First-principles data

compound	symmetry	theory	unit-cell volume (Z = 2) [Å³]
C₄H₈N₂Se₄	C2/m	r2SCAN+D3(BJ)	554.7